Computed values

NiRuSbO6 (P-31c) (600 K) was studied in r2SCAN+U, where its frequency below which heat is carried in 100 nm grains (50%) equals 92 cm-1 and its frequency below which heat is carried in 100 nm grains (90%) equals 260 cm-1. Within HSE06+SOC, holes in Ca3ZnON2 (P4/mmm) is found to have a highest power factor over relaxation time (300 K) of 10 ×10¹⁰ W/(m K² s), a highest power factor over relaxation time (600 K) of 24 ×10¹⁰ W/(m K² s) and a highest power factor over relaxation time (900 K) of 35 ×10¹⁰ W/(m K² s).